Computed values

- Ge(TeO3)2 (space group P21/c), Cr on Te's site: DD-RSH-CAM E_CBM - E(+1/+2) 6.68 eV, E(0/+1) - E_VBM 2.01 eV, donor ionization energy (0/+1) 4.81 eV, acceptor ionization energy (-1/0) 2.47 eV, E_CBM - E(-1/0) 4.35 eV
- hexagonal Ti4AsN3 (space group #194): r²SCAN titanium 3d occupation number per atom 2.6, DOS-weighted average of E − EF over occupied Ti 3d states -3.40 eV, arsenic 4s occupation number per atom 1.6, DOS-weighted average of E − EF over occupied As 4s states -11.86 eV, arsenic 4p occupation number per atom 3.6, DOS-weighted average of E − EF over occupied As 4p states -3.92 eV
- cubic UBi (space group #221): r²SCAN+rVV10 C11 110 GPa, C12 57.8 GPa, C44 30.3 GPa
- NbO(PO4) (space group P212121): HSE calculated minimum direct band gap 4.10 eV, calculated SOC-corrected band gap 4.07 eV
- orthorhombic GaNb3O9 (space group #26), holes in the valence band: r²SCAN + spin-orbit coupling thermopower at room temperature for a doping level of 1e+18 cm⁻³ 691 uV/K, thermopower at room temperature for a doping level of 1e+19 cm⁻³ 493 uV/K, thermopower at room temperature for a doping level of 1e+20 cm⁻³ 297 uV/K, thermopower at room temperature for a doping level of 1e+21 cm⁻³ 112 uV/K
- monoclinic Sc2Se3 (space group #11): r²SCAN+D3(BJ)-ATM directionally averaged hole effective mass (harmonic mean) 0.498 m₀
- Sc6Cu5Zn (space group Cmmm): r²SCAN mean Sc Bader volume 11.7 Å3, mean Cu Bader volume 22.7 Å3, mean Zn Bader volume 22.8 Å3
- orthorhombic SrRh (space group #62): r²SCAN formation energy per atom -0.24 eV/atom
- monoclinic BaRh2Si9 (space group #15): the study of doping limits (r²SCAN, against HSE06's band edges) n-type doping limit below the conduction band minimum -0.70 eV, Fermi-level limit for hole doping, measured upward from the top of the valence band -0.41 eV, lower of the n-type and p-type doping limits -0.70 eV
- film of rhombohedral MgAl2Se4(0001) on α-Li2O(111): r²SCAN+rVV10 ideal work of separation (W_sep) 0.241 J/m², d_min (film–substrate) 2.82 Å, interfacial dipole shift 0.0909 eV
- orthorhombic RbPtPaS3 (space group #63): r²SCAN+rVV10 shifted to the HSE06 gap a-axis refractive index at 589 nm 3.15, b-axis refractive index at 589 nm 2.68, n (E ∥ c, λ = 589 nm) 4.74
- hexagonal Ta3N2S (space group #194): GGA-PBEsol crystal density 13.94 g cm⁻³, nearest-neighbor distance averaged over all atoms 2.244 Å, lattice parameter a 3.113 Å, unit cell dimension c 17.12 Å, average nearest-neighbor distance at the 6-coordinate N site 2.188 Å